Calculated properties

barium thulium niobium oxide (Ba2TmNbO6) (Fm-3m), (1 0 0) slab
functional: r2SCAN+rVV10
remark: 4f levels left out
surface semilocal electron affinity: 1.49 eV
surface semilocal ionisation energy: 5.03 eV

titanium tantalum antimonide (TiTaSb) (I4/mmm)
functional: rev-vdW-DF2
density of states within about 0.2 eV of the Fermi level: 0.629 states/eV per atom

titanium molybdenum carbide (Ti3MoC4) (R-3m)
functional: r²SCAN
spin polarisation of the current, negative for the minority spin: 0.00 %
lowest plasma frequency of any direction: 3.89 eV
highest plasma frequency of any direction: 4.06 eV
resistivity times mean free path: 16.6 10⁻¹⁶ Ω m²
resistivity times mean free path, along the best axis: 15.7 10⁻¹⁶ Ω m²
resistivity times mean free path, along the worst axis: 18.7 10⁻¹⁶ Ω m²

CsF2 (I4/mmm), +3.6% shear strain between [110] and [001]
functional: PBEsol
density of states within about 0.2 eV of the Fermi level: 0.460 states/eV per atom
mean Fermi velocity: 4.975 10⁵ m/s
energy relative to the unstrained cell: 0.823 meV/atom
shear stress: 0.359 GPa

Mg-Al compound Mg2Al3 (R-3m)
functional: r²SCAN
states at the Fermi level: 0.35 per eV per atom

lutetium platinum silicide (LuPt2Si2) (P4/nmm)
functional: r²SCAN
interband ε2 (3 eV): 9.9
interband ε2 (5 eV): 8.7

LaSc5Rh4 (P4/mmm)
functional: r²SCAN
resistivity times mean free path along worst axis: 77.5 ×10⁻¹⁶ Ω m²

calcium gold gallium germanide (Ca2Au4GaGe3) (P-4m2), at 8 GPa
functional: WC
remark: doubtful: the average over energy may be far from the value at the Fermi level itself, and can even change the other way
density of states within about 0.2 eV of the Fermi level: 0.376 states/eV per atom

CdGa4P4S (R3m), holes
functional: HSE06+SOC
highest power factor over relaxation time (300 K): 5.8 ×10¹⁰ W/(m K² s)
highest power factor over relaxation time (600 K): 18 ×10¹⁰ W/(m K² s)
highest power factor over relaxation time (900 K): 36 ×10¹⁰ W/(m K² s)

indium antimonide (In3Sb) (Pmmm)
functional: r2SCAN+rVV10
resistivity times mean free path along worst axis: 15.2 ×10⁻¹⁶ Ω m²

Sc3PbN (Pm-3m), no spin
functional: r2SCAN+rVV10
bulk modulus: 114 GPa

interface between YNi and F-terminated diamond(001)
functional: r2SCAN with HSE06 band edges
remark: this method failed its lab check
electron barrier: 2.30 eV
hole barrier: 3.00 eV